Simulation summary

ZnInAsTe (R3m, #160), conduction electrons
functional: HSE06 + SOC
maximum power factor per unit relaxation time (PF/τ) at 300 K: 0.99 ×10¹⁰ W/(m K² s)
maximum power factor per unit relaxation time (PF/τ) at 600 K: 2.7 ×10¹⁰ W/(m K² s)
maximum power factor per unit relaxation time (PF/τ) at 900 K: 5.0 ×10¹⁰ W/(m K² s)

CaAgAs (P-62m), electrons
functional: r²SCAN + SOC
remark: The undoped crystal's own electrons and holes change the coefficient by 10 μV/K or more up to 10¹⁸ per cm³ at 300 K, up to 10¹⁹ at 600 K and up to 10¹⁹ at 900 K, and the second set's often at heavier doping and lower temperature too. Those values, of which some even have their sign reversed, hang on the gap, and on giving electrons and holes the same relaxation time. r2SCAN usually makes a gap too narrow. HSE06 gives these bands a gap of 0.07 eV
maximum power factor per unit relaxation time (PF/τ) at 300 K: 2.5 ×10¹⁰ W/(m K² s)
maximum power factor per unit relaxation time (PF/τ) at 600 K: 9.0 ×10¹⁰ W/(m K² s)
maximum power factor per unit relaxation time (PF/τ) at 900 K: 18 ×10¹⁰ W/(m K² s)

BiScTeO6 (P-31c, #163), conduction electrons
functional: r²SCAN + SOC
maximum power factor per unit relaxation time (PF/τ) at 300 K: 12 ×10¹⁰ W/(m K² s)
maximum power factor per unit relaxation time (PF/τ) at 600 K: 24 ×10¹⁰ W/(m K² s)
maximum power factor per unit relaxation time (PF/τ) at 900 K: 30 ×10¹⁰ W/(m K² s)

Nb2O3 (niobium(III) oxide) (R-3, #148), holes in the valence band
functional: r²SCAN + SOC
remark: The undoped crystal's own electrons and holes change the coefficient by 10 μV/K or more up to 10¹⁸ per cm³ at 300 K, up to 10²⁰ at 600 K and up to 10²⁰ at 900 K, and the second set's often at heavier doping and lower temperature too. Those values hang on the gap, and on giving electrons and holes the same relaxation time. r2SCAN usually makes a gap too narrow. HSE06 gives these bands a gap of 0.49 eV
maximum power factor per unit relaxation time (PF/τ) at 300 K: 4.1 ×10¹⁰ W/(m K² s)
maximum power factor per unit relaxation time (PF/τ) at 600 K: 9.0 ×10¹⁰ W/(m K² s)
maximum power factor per unit relaxation time (PF/τ) at 900 K: 10 ×10¹⁰ W/(m K² s)

ordered Sr0.75Ca0.25S (Cmmm, #65), holes in the valence band
functional: HSE06 + SOC
maximum power factor per unit relaxation time (PF/τ) at 300 K: 10 ×10¹⁰ W/(m K² s)
maximum power factor per unit relaxation time (PF/τ) at 600 K: 32 ×10¹⁰ W/(m K² s)
maximum power factor per unit relaxation time (PF/τ) at 900 K: 55 ×10¹⁰ W/(m K² s)

Cs2Ni3S4 (P63/mmc), holes
functional: HSE06 + SOC
maximum power factor per unit relaxation time (PF/τ) at 300 K: 14 ×10¹⁰ W/(m K² s)
maximum power factor per unit relaxation time (PF/τ) at 600 K: 26 ×10¹⁰ W/(m K² s)
maximum power factor per unit relaxation time (PF/τ) at 900 K: 33 ×10¹⁰ W/(m K² s)

Na2AuBi (Cmcm, #63), holes in the valence band
functional: HSE06 + SOC
maximum power factor divided by relaxation time at 300 K with a Seebeck coefficient magnitude of at least 100 μV/K: 12 ×10¹⁰ W/(m K² s)

ZnScRhO4 (Imma, #74), conduction electrons
functional: r²SCAN + SOC
maximum power factor divided by relaxation time at 300 K with a Seebeck coefficient magnitude of at least 100 μV/K: 3.2 ×10¹⁰ W/(m K² s)
maximum power factor divided by relaxation time at 600 K with a Seebeck coefficient magnitude of at least 100 μV/K: 29 ×10¹⁰ W/(m K² s)